Q: What does DFT-r2SCAN give for In2Ni6Ho3 (Im-3m)?
A: The volume of the unit cell (Z = 4) is 743.2 Å³.

Q: What does r2SCAN+U give for RhNiOF7 (C2/m)?
A: The conventional cell volume is 537.6 Å³ and the number of atoms in the cell is 40.

Q: What does DFT-r2SCAN give for NbTaZnCa3O9 (P3m1)?
A: The unit cell volume is 190.1 Å³ and the number of atoms in the cell is 15.

Task: estimate the r2SCAN+rVV10 result for AgSrTe2Se4 (I-42m).
Answer: unit cell volume 428.0 Å³ and number of atoms in the cell 16

Q: What does DFT-PBEsol give for GaCuClBr3 (P1)?
A: The cell volume is 168.3 Å³ and the number of atoms in the cell is 6.

Task: estimate the DFT-HSE06 result for ZrTa2Si3C6 (P3m1).
Answer: unit cell volume 150.2 Å³ and number of atoms in the cell 12

Task: estimate the PBE0+SOC result for Ag3NO3Se (R3c).
Answer: unit cell volume (hexagonal axes, 48 atoms) 749.7 Å³

Task: estimate the DFT-r2SCAN result for Ge4SiC3 (P3m1).
Answer: volume of the unit cell (Z = 1) 123.9 Å³

Task: estimate the r2SCAN+D3 result for cuprous hydride (CuH) (P63mc).
Answer: volume of the conventional unit cell (4 atoms) 30.72 Å³

Task: estimate the DFT-r2SCAN result for Sn2Ga2MgBa (P-3m1).
Answer: conventional cell volume 160.5 Å³ and number of formula units Z 1

Q: What does MACE-MPA-0 (machine-learned potential) give for Co2NiRuAl4 (Pmm2)?
A: The conventional cell volume is 98.04 Å³ and the number of formula units Z is 1.

Task: estimate the DFT-r2SCAN result for Al3TiHf4 (Fmmm).
Answer: cell volume V 603.5 Å³ and number of atoms in the cell 32

Q: What does DFT-r2SCAN give for Be2NaKF6 (C2/c)?
A: The cell volume V is 488.8 Å³ and the number of atoms in the cell is 40.

Q: What does DFT-r2SCAN give for Al6MgSiAs8 (P-42m)?
A: The cell volume (48 atoms) is 1102 Å³ and the volume per atom is 22.96 Å³.

Q: What does DFT-PBE give for MnS3 (P21/m)?
A: The conventional cell volume (8 atoms) is 178.0 Å³.

Q: What does DFT-PBEsol give for AuI (F-43m)?
A: The unit cell volume is 258.3 Å³ and the number of formula units Z is 4.